Computed values

Compound & Space group & System & expt. & Theory & Result \\
\hline
Zr$_8$FeIr$_3$ & C222 & - & - & r2SCAN & mean atomic volume 20.1 Å³ per atom \\
Al$_2$BP$_3$ & I$\bar{4}$m2 & +1% uniaxial strain along [100] & - & PBEsol & direction-averaged hole mass m$_h$ (harmonic mean) 0.332 m0; total energy per atom referenced to zero strain 0.839 meV atom⁻¹; uniaxial stress σ (positive in tension) 1.568 GPa \\
TlRhSnBr6 & P3 & - & - & vdW-DF-cx & net magnetization 0.00 Bohr magnetons per atom \\
SnBrF & Pnma & - & - & a fit to the RPA's screening (on r2SCAN's bands) & screening parameter 1.20 Å⁻¹ \\
m-LiMnO$_2$ & - & - & LiMnO2 (orthorhombic, Pmmn): density 4.2 g/cm³ & r2SCAN+U & calculated density 4.22 g/cm^3 \\
Cd2SSe & R3m & (11-20) surface, 6.3 Å film & - & HSE06@PBE & surface ionisation energy 6.32 eV \\
K & Im-3m & - & plasma energy 3.9 eV & r2SCAN & electronic DOS in a window of about ±0.2 eV centered on the Fermi energy 0.703 states/eV per atom; mean Fermi speed 8.986 10⁵ m/s; unscreened plasma energy averaged over polarisation directions 4.251 eV; product of resistivity and electron mean free path, averaged over directions 22.83 10⁻¹⁶ Ω m² \\
TiAgCuRu & P4mm & - & - & PBEsol & calculated density 9.315 g/cm^3; average nearest-neighbour interatomic distance 2.574 Å; a-axis length 3.150 Å; unit-cell edge length c 5.755 Å; average distance from the Ru site to its 12 nearest neighbors 2.738 Å \\